DFT results

Task: estimate the r2SCAN meta-GGA result for Hf2MnNi2 in Immm.
Answer: cell volume (Z = 2) 156.7 Å³